Calculated properties

When C14H10BrN3O3S (P-1, #2) is calculated with r2SCAN+rVV10 shifted to the HSE06 gap, the refractive index at 589 nm for light polarized at 39° to b is 1.66, the refractive index (589 nm, 39° from c) is 2.01 and the index of refraction at 52° to the a-axis for a wavelength of 589 nm is 2.19. When Tl3NbF8 (P63mc, #186) is calculated with r2SCAN meta-GGA, the theoretical Eg is 3.47 eV. When Ir5Ga3 (Cmmm, #65) is calculated with MS0, the theoretical Eg is 0.00 eV. We ran r2SCAN meta-GGA on TlIO2F2 (Pca21, #29) and found that its electric field gradient Vzz at Tl is -4.87 ×10²¹ V/m², its quadrupole asymmetry parameter for thallium is 0.77, its electric field gradient Vzz at I is -67.8 ×10²¹ V/m², its quadrupole asymmetry parameter for iodine is 0.87, its I quadrupolar coupling constant CQ (absolute value) is 1128 MHz and its I NQR frequency ν_NQR (highest line) is 305 MHz.